compound & symmetry & functional & result & observed \\
\hline
BaPt4Au8 & I4/mmm & r²SCAN & ΔE_hull 21 meV atom⁻¹; cohesive energy Ec 4.25 eV/atom; N(EF) 0.46 per eV per atom; γ_bare 14.0 mJ/(mol K²); mass per unit volume 16.91 g/cm³; heat of formation with spin-orbit effects included -0.230 eV/atom & - \\
Ti2CrCu & P4/mmm & r²SCAN & ΔE_hull 73 meV atom⁻¹; cohesive energy Ec 4.20 eV/atom; N(EF) 0.90 per eV per atom; γ_bare 8.44 mJ/(mol K²); mass per unit volume 6.06 g/cm³ & - \\
TaRu2Pt & P4/mmm & r²SCAN & ΔE_hull 0.0 meV atom⁻¹; cohesive energy Ec 7.06 eV/atom; N(EF) 0.70 per eV per atom; γ_bare 6.60 mJ/(mol K²); mass per unit volume 16.27 g/cm³; heat of formation with spin-orbit effects included -0.501 eV/atom & - \\
Ca3Mg2Ag7 & R-3m & r²SCAN & ΔE_hull 28 meV atom⁻¹; cohesive energy Ec 2.71 eV/atom; N(EF) 0.50 per eV per atom; γ_bare 14.2 mJ/(mol K²); mass per unit volume 5.87 g/cm³ & - \\
Ca2Au3Ga6 & P-62m & r²SCAN & ΔE_hull 9 meV atom⁻¹; cohesive energy Ec 3.40 eV/atom; N(EF) 0.32 per eV per atom; γ_bare 8.4 mJ/(mol K²); mass per unit volume 8.17 g/cm³; heat of formation with spin-orbit effects included -0.552 eV/atom & - \\
Ca2Zn3Al4Sn & P-4m2 & r²SCAN & ΔE_hull 63 meV atom⁻¹; cohesive energy Ec 2.90 eV/atom; N(EF) 0.20 per eV per atom; γ_bare 4.8 mJ/(mol K²); mass per unit volume 4.10 g/cm³; heat of formation with spin-orbit effects included -0.283 eV/atom & - \\
Ta4Pt2C & Fd-3m & r²SCAN & ΔE_hull 30 meV atom⁻¹; cohesive energy Ec 7.92 eV/atom; N(EF) 0.65 per eV per atom; γ_bare 10.71 mJ/(mol K²); mass per unit volume 17.29 g/cm³; heat of formation with spin-orbit effects included -0.671 eV/atom & - \\
La4CoPd & C2/c & r²SCAN & ΔE_hull 77 meV atom⁻¹; cohesive energy Ec 4.34 eV/atom; N(EF) 1.09 per eV per atom; γ_bare 15.36 mJ/(mol K²); mass per unit volume 6.58 g/cm³ & - \\
Sc3MgZr2 & P4/mmm & r²SCAN & ΔE_hull 21 meV atom⁻¹; cohesive energy Ec 4.20 eV/atom; N(EF) 1.11 per eV per atom; γ_bare 15.66 mJ/(mol K²); mass per unit volume 3.98 g/cm³ & - \\
NbVW2S8 & Pmm2 & r2SCAN+rVV10 & ΔE_hull 43 meV atom⁻¹; cohesive energy Ec 5.43 eV/atom; N(EF) 0.28 per eV per atom; γ_bare 8.0 mJ/(mol K²); mass per unit volume 5.80 g/cm³; heat of formation with spin-orbit effects included -0.990 eV/atom & - \\
Sn4S5 & I4/m & r2SCAN+rVV10 & ΔE_hull 105 meV atom⁻¹; cohesive energy Ec 3.67 eV/atom; N(EF) 0.37 per eV per atom; γ_bare 7.83 mJ/(mol K²); mass per unit volume 4.87 g/cm³; heat of formation with spin-orbit effects included -0.407 eV/atom & - \\
Nb6Cu7 & R-3m & r²SCAN & ΔE_hull 36 meV atom⁻¹; cohesive energy Ec 5.05 eV/atom; N(EF) 0.73 per eV per atom; γ_bare 22.4 mJ/(mol K²); mass per unit volume 8.87 g/cm³ & - \\
V6Cr5Ni & Immm & r²SCAN & ΔE_hull 37 meV atom⁻¹; cohesive energy Ec 4.20 eV/atom; N(EF) 0.77 per eV per atom; γ_bare 21.8 mJ/(mol K²); mass per unit volume 6.87 g/cm³ & - \\
Fr2TlCuBr6 & Fm-3m & r2SCAN+rVV10 & ΔE_hull 0.0 meV atom⁻¹; N(EF) 0.30 per eV per atom; γ_bare 7.1 mJ/(mol K²); mass per unit volume 6.17 g/cm³; heat of formation with spin-orbit effects included -1.176 eV/atom & - \\
L12 HfRh3 & - & r²SCAN & ΔE_hull 0.0 meV atom⁻¹; cohesive energy Ec 6.45 eV/atom; N(EF) 0.80 per eV per atom; γ_bare 7.56 mJ/(mol K²); mass per unit volume 13.47 g/cm³; heat of formation with spin-orbit effects included -0.779 eV/atom & Sommerfeld coefficient 10.16 mJ/(mol K²) (annealed 3 h at 1700 C, low-temperature specific heat) \\
BaNi2Si2 & I4/mmm & r²SCAN & ΔE_hull 77 meV atom⁻¹; cohesive energy Ec 4.65 eV/atom; N(EF) 0.47 per eV per atom; γ_bare 5.50 mJ/(mol K²); mass per unit volume 5.30 g/cm³ & - \\
Mg8PtZn2 & C2/m & r²SCAN & ΔE_hull 33 meV atom⁻¹; cohesive energy Ec 2.27 eV/atom; N(EF) 0.29 per eV per atom; γ_bare 7.4 mJ/(mol K²); mass per unit volume 4.07 g/cm³; heat of formation with spin-orbit effects included -0.230 eV/atom & - \\
Sr3Ni2Ge4 & C2/m & r²SCAN & ΔE_hull 30 meV atom⁻¹; cohesive energy Ec 3.94 eV/atom; N(EF) 0.38 per eV per atom; γ_bare 8.19 mJ/(mol K²); mass per unit volume 5.34 g/cm³ & - \\
Sc2Zr4Al3N3 & C2/c & r²SCAN & ΔE_hull 121 meV atom⁻¹; cohesive energy Ec 5.89 eV/atom; N(EF) 0.28 per eV per atom; γ_bare 7.9 mJ/(mol K²); mass per unit volume 4.89 g/cm³ & - \\
MoCrP2 & P6_3/mmc & r²SCAN & ΔE_hull 14 meV atom⁻¹; cohesive energy Ec 4.60 eV/atom; N(EF) 0.31 per eV per atom; γ_bare 2.92 mJ/(mol K²); mass per unit volume 6.07 g/cm³ & - \\
Ni12PtGa3 & P4/mmm & r²SCAN & ΔE_hull 21 meV atom⁻¹; cohesive energy Ec 4.59 eV/atom; N(EF) 0.82 per eV per atom; γ_bare 30.9 mJ/(mol K²); mass per unit volume 10.19 g/cm³; heat of formation with spin-orbit effects included -0.217 eV/atom & - \\
LaPt2Ge3 & I4/mmm & r²SCAN & ΔE_hull 75 meV atom⁻¹; cohesive energy Ec 5.28 eV/atom; N(EF) 0.56 per eV per atom; γ_bare 7.92 mJ/(mol K²); mass per unit volume 10.46 g/cm³; heat of formation with spin-orbit effects included -0.782 eV/atom & - \\
Pt8As & I4/mmm & r²SCAN & ΔE_hull 99 meV atom⁻¹; cohesive energy Ec 5.37 eV/atom; N(EF) 1.03 per eV per atom; γ_bare 21.96 mJ/(mol K²); mass per unit volume 19.6 g/cm³; heat of formation with spin-orbit effects included 0.013 eV/atom & - \\
Y2Zn5Al3 & Ibam & r²SCAN & ΔE_hull 28 meV atom⁻¹; cohesive energy Ec 3.05 eV/atom; N(EF) 0.33 per eV per atom; γ_bare 7.7 mJ/(mol K²); mass per unit volume 5.36 g/cm³ & - \\
CsCdBi & P4/nmm & r2SCAN+rVV10 & ΔE_hull 0.0 meV atom⁻¹; cohesive energy Ec 2.00 eV/atom; N(EF) 0.12 per eV per atom; γ_bare 0.84 mJ/(mol K²); mass per unit volume 6.64 g/cm³; heat of formation with spin-orbit effects included -0.444 eV/atom & - \\
Ni2Rh6Ga & C2/c & r²SCAN & ΔE_hull 79 meV atom⁻¹; cohesive energy Ec 5.08 eV/atom; N(EF) 1.25 per eV per atom; γ_bare 26.55 mJ/(mol K²); mass per unit volume 11.26 g/cm³ & - \\
W2RuB2 & Pnnm & r²SCAN & ΔE_hull 0.0 meV atom⁻¹; cohesive energy Ec 7.24 eV/atom; N(EF) 0.58 per eV per atom; γ_bare 6.85 mJ/(mol K²); mass per unit volume 14.71 g/cm³; heat of formation with spin-orbit effects included -0.305 eV/atom & - \\
Pd5PtSn2 & Pbam & r²SCAN & ΔE_hull 0.0 meV atom⁻¹; cohesive energy Ec 4.58 eV/atom; N(EF) 0.20 per eV per atom; γ_bare 3.84 mJ/(mol K²); mass per unit volume 12.46 g/cm³; heat of formation with spin-orbit effects included -0.480 eV/atom & - \\
Zr2NiAu3Al2 & P3m1 & r²SCAN & ΔE_hull 52 meV atom⁻¹; cohesive energy Ec 4.80 eV/atom; N(EF) 0.44 per eV per atom; γ_bare 8.24 mJ/(mol K²); mass per unit volume 10.52 g/cm³; heat of formation with spin-orbit effects included -0.649 eV/atom & - \\
HoNiGe2 & Cmcm & r²SCAN & ΔE_hull 0.0 meV atom⁻¹; N(EF) 0.37 per eV per atom; γ_bare 3.52 mJ/(mol K²); mass per unit volume 8.84 g/cm³ & - \\
Sc5Co2Sn & I4/mcm & r²SCAN & ΔE_hull 70 meV atom⁻¹; cohesive energy Ec 4.44 eV/atom; N(EF) 0.63 per eV per atom; γ_bare 11.84 mJ/(mol K²); mass per unit volume 4.68 g/cm³; heat of formation with spin-orbit effects included -0.335 eV/atom & - \\
Cu2Al3 & R-3m & r²SCAN & ΔE_hull 122 meV atom⁻¹; cohesive energy Ec 3.81 eV/atom; N(EF) 0.30 per eV per atom; γ_bare 3.55 mJ/(mol K²); mass per unit volume 4.97 g/cm³ & - \\